Computed values

Crystal, Symmetry, Theory, Result
tetragonal Mn3NiN, P4/mmm, PET-OMat-S (machine-learned potential), unit cell volume 55.63 Å³; number of atoms in the cell 5
SrCaMgS3, C2/c, HSE06, volume of the unit cell 546.2 Å³; number of formula units Z 4
tetragonal AgCuCdSiTe4, I-4, PET-OMat-S (machine-learned potential), unit cell volume (Z = 2) 487.3 Å³; volume per atom 30.46 Å³
cubic NdSb, Fm-3m, r2SCAN, unit-cell volume 262.3 Å³; number of atoms in the cell 8